First-principles data

At the GGA-PBEsol level, Cd substituting for Mo in MoAl5 (R-3c) (1 in 8) shows a density of states within about 0.4 eV of the Fermi level of 0.333 states/eV per atom.

According to r²SCAN, Mg$_2$SnF$_6$ (P-31m, trigonal) (300 K) has a cubic forces at classical thermal displacements percent of harmonic of 21, a four phonon percent of heat carrying phonons scattering of 15 and a tunnelling percent of conductivity of 26.

According to r²SCAN, MgHfGa (P6$_3$/mmc, hexagonal) has a unscreened plasma energy of free electrons of 3.67 eV, a least unscreened plasma energy over polarisations of 2.47 eV, a lowest plasmon of 15.13 eV, a sunlight absorbed by an opaque piece of 45 %, a daylight through a 10 nm film of 20 % and a width of hyperbolic range of 0.00 eV.

At the r2SCAN+rVV10 level, CrPSe2S2 (C2/m) shows a calculated least direct gap of 0.79 eV.

According to GGA-PBEsol, ZnHfO$_3$ (R-3, rhombohedral) (constrained to the ZnTiO$_3$ lattice) has a mean distance to the nearest neighbour of 1.960 Å and a mean distance from the Hf site to its 6 nearest neighbours of 2.037 Å.

At the RPBE level, the (001) surface of CuIn (Pnma) (remark: perhaps lowered by a distortion) shows a surface energy of 0.5 J/m2.

In experiments on MnF2 (rutile, P42/mnm), the band gap is 9.0 eV. According to HSE, cotunnite-type MnF2 (Pnma) has a calculated least direct gap of 5.45 eV.

At the r²SCAN level, MgCd$_2$P$_2$ (P-3m1, trigonal) shows a volume of 21 Å³/atom.

According to HSE, In2Ga5P6Sb (R3m) (+2.25% biaxial strain in the (0001) plane) has a strain normal to the (0001) plane of -0.948 %.

At the r2SCAN+rVV10 with HSE06 band edges level, the SnS (100)/SrTiO$_3$ (110) interface shows a valence offset (film less substrate) of 2.57 eV and a conduction offset (film less substrate) of 0.463 eV.

At the r2SCAN+rVV10 level, ordered Sn$_{0.6}$Ge$_{0.4}$Se$_2$ (P-3m1, trigonal) (remark: doubtful: it relaxed to a cell whose proportions differ from the given one's by over 8%) shows a shear modulus (Hill average) of 19.51 GPa, a Young's modulus (Hill average) of 49.21 GPa, an elastic constant C11 of 115.1 GPa, an elastic constant C12 of 34.60 GPa and an elastic constant C13 of 14.29 GPa.

At the r²SCAN level, Na$_2$MnNpSe$_4$ (P2/m, monoclinic) shows a cohesive energy of 3.90 eV/atom, a density of 5.56 g/cm³ and a formation energy with spin-orbit coupling of -1.408 eV/atom.

According to r2SCAN+U, FeTi$_4$(PO$_4$)$_6$ (P-1, triclinic) has a magnetisation of 0.11 T.

At the r²SCAN level, C49 TiSi$_2$ (Cmcm, orthorhombic) (ε$_{biax}$ = -1% in the (100) plane) shows a density of states within about 0.2 eV of the Fermi level of 0.248 states/eV per atom, an energy relative to the unstrained cell of 2.364 meV/atom and a mean in-plane stress, positive in tension of -2.761 GPa.

At the PET-OMAD-S (machine-learned potential) level, Lu$_{10}$PN (P2/m, monoclinic) shows a lowest optical phonon at the zone centre (negative if imaginary) of 29.09 cm⁻¹.

According to r²SCAN, Ba$_3$Cu$_2$Ga$_2$ (C2/m, monoclinic) has a reflectance (450 nm) of 44 %, a reflectance (550 nm) of 53 %, a reflectance (633 nm) of 56 % and a reflectance (650 nm) of 56 %.

At the r²SCAN level, InGeS$_3$ (P-31m, trigonal) shows a net magnetic moment of 0.0 μB/atom.

At the r²SCAN level, La$_5$Pt (Cm, monoclinic) (remark: elastically unstable) shows a density of 7.01 g/cm³.

According to r²SCAN, Ba$_6$AgZn$_5$ (Cmmm, orthorhombic) has a daylight through a 10 nm film of 36 %, a width of hyperbolic range of 0.00 eV and a mean interband ε2 from 800 to 2500 nm of 20.

According to r²SCAN, Na4MnSn3S8 (R-3m) has a largest spin moment within a sphere of 4.37 μB.

At the r2SCAN+U level, CuPdPt2O6 (Cmmm) shows an energy above hull of 0.0 meV/atom, a density of 9.81 g/cm³ and a formation energy with spin-orbit coupling of -0.763 eV/atom.

At the GGA-PBEsol level, TaNiSi4 (R-3m) shows a calculated band gap of 0.0 eV.

According to r²SCAN, YSc$_2$Au$_4$In (R-3m, rhombohedral) has an electrons per atom (filled shells, In 5s) of 1.3, a band centre from the Fermi level (filled shells, In 5s) of -6.09 eV, an electrons per atom (filled shells, In 5p) of 2.7 and a band centre from the Fermi level (filled shells, In 5p) of -3.41 eV.

According to r2SCAN+rVV10, PuSbSe (P4/nmm, tetragonal) has a cohesive energy of 4.47 eV/atom, a density of 9.57 g/cm³ and a formation energy with spin-orbit coupling of -1.372 eV/atom.